DFT results

compound & symmetry & functional & imaginary part of the interband dielectric function at 3 eV & imaginary part of the interband dielectric function at 5 eV \\
\hline
La2Pt4GaSn3 & P-4m2 & DFT (r2SCAN) & 7.4 & 7.7 \\